Calculated properties

| compound | symmetry | theory | result |
|---|---|---|---|
| trigonal tellurium | - | GGA-PBEsol | unit cell volume (3 atoms) 95.14 Å³ |
| Sn2GeSiO8 | Pm | GGA-PBEsol | unit cell volume (12 atoms) 124.4 Å³; volume per atom 10.36 Å³ |
| BeZnSnPbP4 | I-4 | PET-OMat-S (machine-learned potential) | cell volume V (Z = 2) 355.0 Å³ |
| FePb2TaO6 | Fm-3m | GGA-PBE | conventional cell volume 526.9 Å³; number of formula units Z 4 |
| CaBiN | Pmmn | r²SCAN | cell volume V (6 atoms) 131.2 Å³; volume per atom 21.86 Å³ |
| WRuIrCo | Pmmm | LDA | cell volume 51.89 Å³; number of formula units Z 1 |
| MnSnCl4 | Pmn2_1 | r2SCAN+U+rVV10 | unit-cell volume (12 atoms) 314.8 Å³; volume per atom 26.23 Å³ |
| magnesium oxide | Fm-3m | r²SCAN | unit cell volume (8 atoms) 73.79 Å³; volume per atom 9.224 Å³ |
| Mg4Ag4SbAs3 | P-43m | GGA-PBEsol | unit cell volume 246.5 Å³; number of atoms in the cell 12 |
| layered hexagonal AlN | P63/mmc | WC | volume of the conventional unit cell 39.46 Å³; number of formula units Z 2 |
| body-centered cubic silver | - | GGA-PBEsol | volume of the conventional unit cell 33.51 Å³; number of atoms in the cell 2 |
| Tl4AgScH8 | Cmmm | GGA-PBE | cell volume (Z = 2) 486.5 Å³; volume per atom 17.37 Å³ |
| Lu4CS3 | Cmmm | SevenNet-0 (machine-learned potential) | cell volume V 298.8 Å³; number of atoms in the cell 16; volume per atom 18.67 Å³ |
| Pd3Cu12Au | P4/mmm | r²SCAN | cell volume (16 atoms) 200.6 Å³ |
| Ga4Te5Se | P1 | GGA-PBEsol | volume of the conventional unit cell (10 atoms) 296.9 Å³ |
| PdNi7Si8 | Cm | MACE-MPA-0 (machine-learned potential) | unit cell volume (32 atoms) 398.0 Å³; volume per atom 12.44 Å³ |